Computed values

Ga2GeO5 [Cmcm], vacancy on the Ga sublattice; HSE06; transition level above valence band (+3/0) 1.60 eV; transition level below conduction band (+3/0) 2.95 eV